Within r²SCAN+rVV10, MgUCl6 (C2/m) is found to have an in-plane hole effective mass m*<sub>h</sub>,∥ of 12 m_0, a density of states effective mass of holes of 10 m_0, an effective density of states in the valence band at 300 K of 8.3e+20 cm⁻³, a valence-band separation E<sub>v1</sub> − E<sub>v2</sub> within the VBM spin channel of 0.00 eV and an energy spacing ΔE between the α- and β-spin valence-band tops of 1.80 eV.
C<sub>8</sub>H<sub>11</sub>ClCoN<sub>3</sub>O<sub>5</sub>P (C2/m) was studied in r²SCAN+rVV10, where its in-plane hole effective mass m*<sub>h</sub>,∥ equals 15 m_0, its density of states effective mass of holes equals 8.5 m_0, its effective density of states in the valence band at 300 K equals 6.2e+20 cm⁻³, its valence-band separation E<sub>v1</sub> − E<sub>v2</sub> within the VBM spin channel equals 0.00 eV and its energy spacing ΔE between the α- and β-spin valence-band tops equals 0.27 eV.